r2SCAN with independent particles and HSE06's gap run on V2Cr2Tl3KCl10F2 (P1), gap: HSE06, wavelength: 589, thickness: 500 finished: abs. coeff. (589 nm) = 0.00 per μm, maximum theoretical power conversion efficiency (PCE) of a solar absorber layer 500 nm thick = 1.1 %, IPA optical dielectric constant = 3.35, Abbe number V_d = 29.3